Calculated properties

Within r2SCAN, a (10-14)-oriented surface of gallium aluminum fluoride GaAlF6 (#148) (terminated by 2 F over GaAlF2) is found to have an occupied surface-state energy relative to the VBM of 2.02 eV and a mean of the two principal surface stresses (tension positive) of -0.1 N/m.
Within HSE06, H4NF (#186) (at a pressure of 12 GPa) is found to have a ΔV/V0 of -28.20 %.
a TeSeO4(1 5 0) slab (#9) (terminated by Se over O, from the bulk band edges) was studied in r2SCAN, where its surface ionization potential (IP) equals 6.90 eV.
intermetallic Cu6In (#176) was studied in r2SCAN, where its mean atomic volume equals 12.8 Å3/atom.
Within SevenNet-l3i5 (machine-learned potential), the hafnium manganese sulfide Hf2MnS4 (#12) is found to have a mean atomic volume of 18.7 Å3/atom.
Within PET-OMAD-S (machine-learned potential), the copper indium aluminum sulfide Cu2InAlS4 (#121) is found to have an elastic constant C44 of 38.65 GPa, a polycrystalline Poisson's ratio ν (Hill average) of 0.346, a longitudinal sound velocity vl (polycrystalline) of 5.231 km/s, a polycrystalline shear wave velocity of 2.536 km/s and a θD^el of 316.2 K.
the gallium aluminum antimonide GaAlSb2 (#12) was studied in vdW-DF-C09, where its mean atomic volume equals 30.0 Å3/atom.
the tantalum manganese germanide TaMnGe (#189) was studied in r2SCAN, where its single-crystal elastic constant C11 equals 265 GPa, its single-crystal elastic constant C12 equals 85.9 GPa, its single-crystal elastic constant C13 equals 127 GPa, its single-crystal elastic constant C33 equals 231 GPa and its single-crystal elastic constant C44 equals 135 GPa.
Within r2SCAN, Ba2AgRuO6 (C2/m) is found to have a mass per unit volume of 6.69 g/cc, an energy above the lowest-energy combination of other phases of 32 meV atom⁻¹ and a cohesion energy of 4.78 eV per atom.
The point defect Au_{Co} in intermetallic La5CoSn (#123) (1/4 substitution) was studied in BEEF-vdW, where its DOS within ~0.4 eV of EF equals 1.293 states/eV per atom.
Within r2SCAN, recoil-free γ-ray resonance absorption by tin-119 in intermetallic Ga2Sn (#139) is found to have an isomer shift at Sn nuclei (CaSnO3 or SnO2 standard) of 2.80 mm/s, a quadrupolar splitting for Sn of 0.11 mm/s, a Vzz at the Sn nucleus of -1.29 ×10²¹ V/m² and a (Vxx − Vyy)/Vzz at the Sn site of 0.00.
intermetallic Sr3Pt2Cu4 (#12) was studied in r2SCAN, where its G equals 28.6 GPa, its Young's modulus equals 74.8 GPa, its transverse contraction ratio equals 0.31, its mass per unit volume equals 7.55 g/cc, its bulk modulus of elasticity equals 61.5 GPa and its A^U equals 0.21.
BaAgO2 (P4/mmm) was studied in r2SCAN, where its average Ag Bader charge equals 0.79 e, its average Ba Bader charge equals 1.55 e and its average O Bader charge equals -1.17 e.
Within r2SCAN, intermetallic Y4PdCu2Zn (#166) is found to have a minimum yttrium–copper bond distance d_min of 2.97 Å, a minimum yttrium–palladium bond distance d_min of 2.99 Å and a minimum yttrium–zinc bond distance d_min of 3.04 Å.
Y-doped Al2O3 glass (20 cation % Y) was studied in r²SCAN+rVV10 (remark: a learned potential made the glass), where its mass density ρm equals 3.600 g/cc, its Young's modulus equals 127.582 GPa, its average coordination number of the cations equals 4.846, its average distance between bonded atoms equals 1.942 Å and its formation energy E_f equals -3.350 eV per atom.
C28H36S2 (#2) was studied in r²SCAN+rVV10 shifted to the HSE06 gap, where its principal refractive index at 589 nm (axis inclined 45° to c) equals 1.62, its index of refraction at 589 nm along a principal axis tilted 44° from b equals 1.92 and its n(589 nm) at 35° from the a axis equals 2.18.
the potassium thorium telluride KTh2Te3 (#164) was studied in r2SCAN, where its net spin moment equals 0.00 Bohr magnetons per atom.
Within r2SCAN, the lanthanum nickel germanide LaNiGe (#109) is found to have a formation energy from the elements of -0.77 eV per atom.
Within r2SCAN, intermetallic ScCu2Zn (#123) (P4/mmm-ordered, unlike-pair fraction 33%) is found to have a theoretical energy gap of 0.00 eV.
Within r2SCAN, Te in dilute solid solution in fluorite-type CoSi2 is found to have a ΔH_sol(Te) of 1.93 eV, a heat of solution of tellurium at its solubility limit of 1.98 eV, a Te impurity relaxation volume Ω_rel of 10.5 Å3 and a binding energy Eb of the Te–vacancy pair of 0.57 eV.
Within HSE06, intermetallic La2PtCu (#38) ((100) biaxial strain, ε = -3.6%) (remark: without LO-TO splitting) is found to have a highest phonon wavenumber at q = 0 (without LO–TO splitting) of 151 cm-1.
Within r2SCAN, the dysprosium tantalum oxide DyTaO4 (#13) (300 K) is found to have a phononic part of the thermal conductivity for heat flow along the crystallographic a axis of 8.0 W/m·K, a κ_lat (b axis) of 5.1 W/m·K and a κL along c of 8.0 W/m·K.
Within PBEsol+DMFT, Ti3Sn (Pm-3n) is found to have a largest long-lived d-shell local moment in the paramagnetic state of 0.338 μB, a largest instantaneous d-electron local moment of 1.699 μB and an effective mass enhancement of 1.345.
The (10-10) surface of Ca5ZnPb3 (P63/mcm) (8.1 Å film) was studied in r2SCAN, where its γ_surf equals 0.78 J m-2.